Simulation summary

Crystal	Symmetry	Theory	Result
RhInSn$_2$ intermetallic	Cmcm, no. 63	r²SCAN	plasma frequency 3.68 eV; rms Fermi velocity 5.52 ×10⁵ m/s; resistivity times mean free path 22.6 ×10⁻¹⁶ Ω m²; lowest plasma frequency 3.34 eV; highest plasma frequency 4.14 eV; resistivity times mean free path along best axis 19.7 ×10⁻¹⁶ Ω m²
NiRhSn intermetallic	P4/nmm, no. 129	r²SCAN	interband ε2 (3 eV) 11; interband ε2 (5 eV) 8.9
Fm-3m TmN(100) on P42/mnm SnO2(100)	-	r2SCAN+rVV10	work of separation 0.96 J/m²; shortest distance across 2.36 Å; interface dipole -2.11 eV
WFe2Pt	I-4m2	r²SCAN	permittivity at 633 nm (ε1) 10; permittivity at 633 nm (ε2) 29